According to r2SCAN, Sr3Pb2Ti6SnO18 in Amm2 has a net moment of 0.00 μB/formula unit.
According to r2SCAN, MgNb2O4 in Pnnm has a net moment of 0.00 μB/formula unit.
According to r2SCAN, cubic CsBaHfNbO6 in F-43m has a net moment of 0.00 μB/formula unit.
At the PBEsol level, tetragonal MnFeIn2 in P4/mmm (remark: other calculations of this phase find no net moment) shows a net moment of 5.40 μB/formula unit.
According to r2SCAN, trigonal MgIn2C2 in P-3m1 has a net moment of 0.00 μB/formula unit.
At the r2SCAN level, monoclinic Ta44WB90 in C2/m shows a net moment of 0.00 μB/formula unit.
At the PBE0 level, orthorhombic NaLa(CO3)2 in Pmc21 shows a net moment of 0.00 μB/formula unit.
According to r2SCAN, 6H-strontium manganite in P63/mmc has a net moment of 0.00 μB/formula unit.
According to r2SCAN, orthorhombic Cs2AgAlC6 in Imm2 has a net moment of 0.00 μB/formula unit.
At the r2SCAN level, rhombohedral Y3MnCo8 in R-3m shows a net moment of 13.85 μB/formula unit.
According to PBEsol, monoclinic Mn5Co3B8 in Cm (remark: another spin order may be lower) has a net moment of 9.27 μB/formula unit.
At the revTPSS level, fluorite-type purple plague shows a net moment of 0.00 μB/formula unit.
According to r2SCAN, rhombohedral Ge5Te6 in R-3m has a net moment of 0.00 μB/formula unit.
According to r2SCAN, orthorhombic SrCaGe2O6 in Pmn21 has a net moment of 0.00 μB/formula unit.
According to HSE06, cubic Zn4B6O13 in I-43m has a net moment of 0.00 μB/formula unit.
At the r2SCAN level, hexagonal La6GaSn2 in P-62m shows a net moment of 5.00 μB/formula unit.